DFT results

1. La<sub>4</sub>SnAs<sub>2</sub>Te [P2/m, monoclinic]: r2SCAN+rVV10 E_above_hull 38 meV/atom, atomization energy per atom 5.25 eV per atom, electronic density of states at the Fermi level N(E<sub>F</sub>) 0.23 per eV per atom, bare Sommerfeld coefficient 4.32 mJ/(mol K²), density 6.19 g cm⁻³, formation enthalpy with spin-orbit coupling -1.623 eV per atom